Computed values

Q: What does DFT-r2SCAN give for Zr₂Ti₅Co₂Rh (P4/mbm, tetragonal)?
A: The E_hull is 57 meV atom⁻¹, the E_coh per atom is 5.30 eV per atom, the DOS(E_F) is 0.91 per eV per atom, the band value of the electronic specific heat coefficient is 21.4 mJ/(mol K²) and the mass per unit volume is 6.52 g/cm³.

Q: What does DFT-r2SCAN give for Ti₂Ir₂Au (P4/mbm, tetragonal)?
A: The E_hull is 66 meV atom⁻¹, the E_coh per atom is 6.14 eV per atom, the DOS(E_F) is 0.51 per eV per atom, the band value of the electronic specific heat coefficient is 5.95 mJ/(mol K²), the mass per unit volume is 14.15 g/cm³ and the SOC-corrected formation energy is -0.733 eV per atom.

Q: What does r2SCAN+U give for Ba4Fe3O10 (I4/mmm)?
A: The E_hull is 24 meV atom⁻¹, the DOS(E_F) is 0.12 per eV per atom, the band value of the electronic specific heat coefficient is 4.9 mJ/(mol K²) and the mass per unit volume is 6.34 g/cm³.

Task: estimate the DFT-r2SCAN result for Zr₃Pt (Pm-3n, cubic).
Answer: E_hull 31 meV atom⁻¹, E_coh per atom 6.29 eV per atom, DOS(E_F) 1.21 per eV per atom, band value of the electronic specific heat coefficient 11.40 mJ/(mol K²), mass per unit volume 9.66 g/cm³ and SOC-corrected formation energy -0.604 eV per atom